Calculated properties

Formula & Theory & Result \\
\hline
cubic BP(111)B on a hexagonal WSe2(0001) substrate & r2SCAN+rVV10 & shortest distance across the interface 3.45 Å; interface dipole Δ 0.599 eV \\
cubic Fe(110) on a hexagonal WS2(0001) substrate & r2SCAN+rVV10 & shortest distance across the interface 2.24 Å; interface dipole Δ 0.46 eV \\
trigonal SiO2(01-11) on a trigonal SnSe2(0001) substrate & r2SCAN+rVV10 & shortest distance across the interface 2.03 Å \\
hexagonal AuSn(10-10) on a cubic CaS(100) substrate & r2SCAN+rVV10 & shortest distance across the interface 2.88 Å; interface dipole Δ 1.11 eV \\
cubic Cr(100) on a cubic Dy2O3(110) substrate & r2SCAN+rVV10 & shortest distance across the interface 2.01 Å; interface dipole Δ 2.47 eV \\
Fm-3m Co2FeAl(111) on C2/m As2Te3(100) & r2SCAN+rVV10 & shortest distance across the interface 2.33 Å; interface dipole Δ -0.52 eV \\
cubic Al(110) on an orthorhombic NdGaO3(001) substrate & r2SCAN+rVV10 & shortest distance across the interface 1.76 Å; interface dipole Δ -0.02 eV \\
P63/mmc Ti3Al(0001) on Pnma LaYO3(110) & r2SCAN+rVV10 & shortest distance across the interface 2.01 Å; interface dipole Δ 3.40 eV \\
hexagonal MnSb(10-10) on a cubic NaBr(110) substrate & r2SCAN+rVV10 & shortest distance across the interface 3.14 Å; interface dipole Δ 1.00 eV \\
P63mc CdBr2(0001) [4H polytype] on Fd-3m Si(111) & r2SCAN+rVV10 & shortest distance across the interface 3.62 Å \\
SiO2(100) (P41212) on an orthorhombic Si2CN4(100) substrate & r2SCAN+rVV10 & shortest distance across the interface 1.61 Å \\
cubic TiTc(100) on a cubic CaTe(100) substrate & r2SCAN+rVV10 & shortest distance across the interface 2.81 Å; interface dipole Δ 1.09 eV \\
cubic CuI(100) on a tetragonal AlInAs2(001) [zincblende (100)] substrate, lattice match 4 & r2SCAN+rVV10 & minimum film–substrate interatomic distance 2.31 Å \\
orthorhombic BaPd(010) on an orthorhombic SrCaGe(001) substrate & r2SCAN+rVV10 & shortest distance across the interface 3.20 Å; interface dipole Δ -0.17 eV \\
cubic TmAu(110) on an orthorhombic CaPtO3(110) substrate & r2SCAN+rVV10 & shortest distance across the interface 2.14 Å; interface dipole Δ -2.39 eV \\
hexagonal NbN(10-11) on an orthorhombic Ba3P4(010) substrate & r2SCAN+rVV10 & shortest distance across the interface 2.54 Å; interface dipole Δ 0.60 eV \\
monoclinic CuAl(11-2) on a cubic RbCaF3(110) substrate & r2SCAN+rVV10 & shortest distance across the interface 1.78 Å; interface dipole Δ 1.69 eV \\
Pm-3m LaSn3(111) on P3m1 CuScS2(11-20) & r2SCAN+rVV10 & shortest distance across the interface 2.63 Å; interface dipole Δ -0.55 eV \\
P4/nmm CuMnAs(001) on R-3m CdCN2(01-12) & r2SCAN+rVV10 & shortest distance across the interface 2.02 Å; interface dipole Δ 0.757 eV \\
cubic Pt(111) on an orthorhombic MgSiN2(100) substrate & r2SCAN+rVV10 & shortest distance across the interface 2.13 Å; interface dipole Δ 1.54 eV \\
hexagonal Hf(10-10) on an orthorhombic AlGaN2(010) [wurtzite (10-10)] substrate & r2SCAN+rVV10 & shortest distance across the interface 2.02 Å; interface dipole Δ -0.494 eV \\
hexagonal MoC(10-10) on a cubic CrN(100) substrate & r2SCAN+rVV10 & shortest distance across the interface 1.98 Å; interface dipole Δ 1.13 eV \\
cubic ZnSe(110) on a rhombohedral BiFeO3(11-20) substrate & r2SCAN+rVV10 & shortest distance across the interface 1.96 Å \\
hexagonal Ti2AlC(0001) on a tetragonal CuGaTe2(103) substrate & r2SCAN+rVV10 & shortest distance across the interface 2.56 Å; interface dipole Δ 0.136 eV \\
cubic YP(100) on a rhombohedral MoS2(0001) substrate & r2SCAN+rVV10 & shortest distance across the interface 3.39 Å; interface dipole Δ -0.610 eV \\
cubic Cr(100) on an orthorhombic FeP2(101) substrate & r2SCAN+rVV10 & shortest distance across the interface 2.29 Å; interface dipole Δ -1.07 eV \\
cubic TmTl(100) on a cubic LiF(100) substrate & r2SCAN+rVV10 & shortest distance across the interface 2.24 Å; interface dipole Δ 2.60 eV \\
cubic TiN(100) on a rhombohedral RbLaSe2(10-14) substrate & r2SCAN+rVV10 & shortest distance across the interface 2.61 Å; interface dipole Δ 0.0630 eV \\
I4/mcm Fe2B(001) on F-43m BeSe(100) & r2SCAN+rVV10 & shortest distance across the interface 2.05 Å; interface dipole Δ -1.09 eV \\
Fd-3m PrPt2(110) on F-43m SiGe(110) & r2SCAN+rVV10 & shortest distance across the interface 2.33 Å; interface dipole Δ -1.35 eV \\
Pm-3m ErMg(111) on P63/m AcBr3(10-10) & r2SCAN+rVV10 & shortest distance across the interface 2.83 Å; interface dipole Δ -0.34 eV \\
monoclinic Pd7Se2(10-1) on an orthorhombic MoO3(100) substrate & r2SCAN+rVV10 & shortest distance across the interface 2.10 Å; interface dipole Δ -1.56 eV \\